compound	space group	case	functional	result
trigonal TaNbC	P3m1	1/1 SL	PBEsol	resistivity at 300 K 21.1 μΩ cm
K2AuAs	Cmcm	-	HSE06, of the electrons alone, at long wavelengths	refractive index 2.467; birefringence 0.629